First-principles data

r²SCAN+U gives LaFeIrO6 (lanthanum iron iridium oxide) (No. 149) (remark: without LO-TO splitting) a maximum zone-center phonon frequency (no LO-TO splitting) of 723 cm⁻¹.
r2SCAN gives Al8P5Sb3 (Pm) (+1.5% biaxial strain in the (010) plane) (remark: without LO-TO splitting) a maximum zone-center phonon frequency (no LO-TO splitting) of 436 cm⁻¹.
r2SCAN predicts that VSi2 (vanadium silicide) (No. 70) (-1.5% biaxial strain in the (100) plane) (remark: without LO-TO splitting) has a maximum zone-center phonon frequency (no LO-TO splitting) of 505 cm⁻¹.
PET-OMat-S (machine-learned potential) gives intermetallic CaHf2Pt3 (No. 123) (remark: without LO-TO splitting) a maximum zone-center phonon frequency (no LO-TO splitting) of 189 cm⁻¹.
PET-OMAD-S (machine-learned potential) gives ScInTe2 (scandium indium telluride) (No. 166) (remark: without LO-TO splitting) a maximum zone-center phonon frequency (no LO-TO splitting) of 248 cm⁻¹.
PET-OMat-S (machine-learned potential) gives intermetallic ScZn2Ga (No. 63) (remark: without LO-TO splitting) a maximum zone-center phonon frequency (no LO-TO splitting) of 232 cm⁻¹.
r²SCAN+U predicts that BiNi2InO6 (bismuth nickel indium oxide) (No. 146) (remark: without LO-TO splitting) has a maximum zone-center phonon frequency (no LO-TO splitting) of 607 cm⁻¹.
MACE-MPA-0 (machine-learned potential) gives WO3 (tungsten oxide) (No. 191) (remark: without LO-TO splitting) a maximum zone-center phonon frequency (no LO-TO splitting) of 814 cm⁻¹.
r2SCAN predicts that MgGaInSe2Te2 (C2) (remark: without LO-TO splitting) has a maximum zone-center phonon frequency (no LO-TO splitting) of 258 cm⁻¹.
r2SCAN gives Mg2V2O7 (magnesium vanadium oxide) (No. 15) (remark: without LO-TO splitting) a maximum zone-center phonon frequency (no LO-TO splitting) of 997 cm⁻¹.
MACE-MPA-0 (machine-learned potential) predicts that Sr2ZrPdO6 (strontium zirconium palladium oxide) (No. 225) (remark: without LO-TO splitting) has a maximum zone-center phonon frequency (no LO-TO splitting) of 707 cm⁻¹.
r2SCAN predicts that Ba2LuBiO6 (barium lutetium bismuth oxide) (No. 148) (remark: without LO-TO splitting) has a maximum zone-center phonon frequency (no LO-TO splitting) of 687 cm⁻¹.